DFT results

MoTiC₂ (space group R3̄m) by DFT (PBE) -> unit cell volume (hexagonal axes) 122.7 Å³, number of formula units Z 3
TiZr₅C₃ (space group R3) by SevenNet-0 (machine-learned potential) -> unit cell volume (hexagonal axes, Z = 3) 456.5 Å³
Sc₂CBr₂ (space group P3̄m1) by r2SCAN+rVV10 -> unit cell volume 99.50 Å³, number of atoms in the cell 5
VTiAs2 (space group Pmc21) by DFT (PBEsol) -> unit cell volume (Z = 2) 126.1 Å³, volume per atom 15.77 Å³
HfOF₂ (space group Pnma) by r2SCANh -> unit cell volume 201.3 Å³, number of formula units Z 4
Hg3Mg6Se4S2Te3 (space group Cm) by hybrid DFT (HSE06) -> unit cell volume (Z = 2) 1025 Å³, volume per atom 28.47 Å³
Ca₄Ag₂CN (space group Amm2) by PET-MAD-S 1.6 (machine-learned potential) -> unit cell volume (Z = 2) 338.5 Å³
TaNb (space group R-3m) by PET-OMat-S (machine-learned potential) -> unit cell volume (hexagonal axes) 109.6 Å³, number of formula units Z 3